Simulation summary

## cotunnite-type CaF₂
DFT-r2SCAN results
unit-cell volume: 147.2 Å³
number of atoms in the cell: 12

## trigonal LiZr₂S₃ [P321, trigonal]
DFT-r2SCAN results
cell volume V (24 atoms): 419.0 Å³